| crystal | symmetry | case | functional | remark | result |
|---|---|---|---|---|---|
| PaCr2NaO8 | I-4m2, No. 119 | - | r2SCAN | - | E_hull 76 meV/atom; cohesive energy of the solid 5.60 eV/atom; density 5.14 g/cm^3; E_form (SOC) -2.517 eV/atom |
| TlZnSbCl6 | P312 | - | r2SCAN+rVV10 shifted to the HSE06 gap | - | ordinary-ray index of refraction at a wavelength of 589 nm 2.11; refractive index at 589 nm for light polarized along c 2.09 |
| FeNbO4 (iron orthoniobate) | Pnc2, No. 30 | - | r2SCAN+U | - | heat of formation -2.5 eV/atom |
| BiZnO2I | I4mm, No. 107 | - | r2SCAN+D4 | - | V/N 19 Å³/atom |
| tetragonal Bi2O2Se(112) with a fcc Pd(100) overlayer, coincidence cell 2 | - | - | r2SCAN+rVV10 | this method failed a lab check: work of separation | ideal work of separation (W_sep) 1.84 J m⁻² |
| MoYRa2O6 | Fm-3m, No. 225 | - | PET-MAD-S 1.6 (machine-learned potential) | without LO-TO splitting | ω_max(Γ) 657 1/cm |
| SnB2TiS6 | R-3, No. 148 | (0001)-plane biaxial strain: +1%, cell clamped out of plane | HSE06 | - | mean nearest-neighbor separation 1.991 Å; minimum first-shell coordination distance d_min of S 1.817 Å; maximum first-shell bond length around sulfur 1.817 Å |
| Zn2CuPt3 | P4/mmm, No. 123 | - | r2SCAN | metallic, and in good metals electrons carry most of the heat | bulk-to-shear modulus ratio 3.05; longitudinal speed of sound 4.34 km s⁻¹; shear-wave speed c_s 2.07 km s⁻¹; Debye-averaged speed of sound 2.33 km s⁻¹; Debye characteristic temperature 289 K; minimal lattice thermal conductivity (k_min) 0.82 W m-1 K-1 |